Simulation summary

Compound  Method  Work of separation without relaxation [J m-2]  Monolayer–substrate separation [Å]  Work function Φ of the contact [eV]  E_vac(with sheet) − E_vac(without sheet) [eV]
ML MoSe₂/Sb (01-12) interface  r2SCAN+rVV10  0.356  3.43  4.20  0.153